Computed values

| crystal | space group | system | functional | remark | surface energy per unit area [J/m2] |
|---|---|---|---|---|---|
| Al2 B2 Co1 Mn2(001) slab | Cmmm | terminated by a half layer of Mn₂Co, with Al₂B₂ beneath | DFT (r2SCAN) | - | 2.54 |
| Ag1 Al2 Cu1 S4(100) slab | Pc | - | DFT (r2SCAN) | - | 0.55 |
| beta-K2SO4-type Cs₂SeO₄(100) slab | - | - | DFT (r2SCAN) | - | 0.24 |
| C3 Lu2 Mn1 Ta1(201̄) slab | Cm | - | DFT (r2SCAN) | - | 2.22 |
| As2 B2 Ga1 Sb1(100) slab | Imm2 | 5.3 Å slab | DFT-PBEsol | - | 0.89 |
| Co1 Fe1 Ga1(100) slab | I4mm | 7.1 Å slab | MACE-MPA-0 (machine-learned potential) | - | 1.99 |
| brüggenite (Ca(IO₃)₂·H₂O) | - | (010) surface plane | DFT (r2SCAN) | - | 0.39 |
| Ga3 N20 O56 Pt1(110) slab | C2 | - | r2SCAN+rVV10 | perhaps lowered by a distortion | 0.25 |